r2SCAN gives Pt6S7O in R32 (remark: doubtful: the cell and its end members may not have kept one structure) an energy of mixing from Pt3O4 and Pt3S4 in the Pm-3n structure of 39.40 meV/atom.